First-principles data

We ran Ziman's formula (on r2SCAN's electron-phonon coupling, with PBEsol's spin-orbit correction) on Ti2TlC (P63/mmc) (spin-orbit: if heavy) and found that its rise of the phonon-limited resistivity with temperature at 300 K in r2SCAN, with any correction for spin-orbit coupling is 0.421 % per K.